DFT results

[PET-MAD-S 1.6 (machine-learned potential)] InTiZnGa [Pmmm]: cell volume V (Z = 1) = 67.53 Å³